DFT results

r2SCAN with HSE06 band edges gives interstitial Ta in BiTaO4 (space group Pnna) (remark: further charges may be stable) a zero-phonon line (ZPL) for hole capture at q = +1 of 2.80 eV, a Franck-Condon shift dFC for capture of a hole by a center of charge +1 of 0.56 eV, an average phonon energy ⟨ħω⟩ for hole trapping at a defect of charge +1 of 58 meV, a classical activation energy for non-radiative capture of a hole by the defect with charge +1 of 2.24 eV, a luminescence peak if a centre of charge +1 captures a hole radiatively of 2.24 eV and a FWHM at 300 K of the luminescence from hole capture by a centre of charge +1 of 0.47 eV.
r2SCAN with HSE06 band edges gives an oxygen monovacancy in Ca3Al3NbSi2O14 (space group #150) (site 2d at 1/3 2/3 0.78) (remark: further charges may be stable) a zero-phonon line (ZPL) for hole capture at q = 0 of 3.42 eV, a Franck-Condon shift dFC for capture of a hole by a center of charge 0 of 1.59 eV, an average phonon energy ⟨ħω⟩ for hole trapping at a defect of charge 0 of 67 meV, a Huang–Rhys factor (lower bound) for hole capture in the 0 charge state of 23.6, a classical activation energy for non-radiative capture of a hole by the defect with charge 0 of 0.53 eV and a luminescence peak if a centre of charge 0 captures a hole radiatively of 1.83 eV.
r2SCAN with HSE06 band edges predicts that F on S's site in Cu2GaBS4 (space group I-4) (remark: further charges may be stable) has a 0–0 transition energy for electron capture starting from charge state +1 of 1.77 eV, a Franck–Condon relaxation energy on electron trapping by the +1 charge state of 1.00 eV, a mean phonon energy Eph for capture of an electron by the +1 charge state of 28 meV, a lower bound on the Huang–Rhys factor S for electron capture in charge state +1 of 35.7, a classical barrier for nonradiative electron capture in the +1 charge state of 0.14 eV and an Eem (radiative e⁻ capture, initial charge +1) of 0.76 eV.
r2SCAN+rVV10 with HSE06 band edges predicts that O on P's site in In7AlP8 (space group F-43m) (site 16e at 0.88 0.88 0.88) has a zero-phonon line (ZPL) for hole capture at q = 0 of 1.19 eV, a Franck-Condon shift dFC for capture of a hole by a center of charge 0 of 0.12 eV, an average phonon energy ⟨ħω⟩ for hole trapping at a defect of charge 0 of 29 meV, a Huang–Rhys factor (lower bound) for hole capture in the 0 charge state of 4.0, a classical activation energy for non-radiative capture of a hole by the defect with charge 0 of 2.46 eV and a luminescence peak if a centre of charge 0 captures a hole radiatively of 1.07 eV.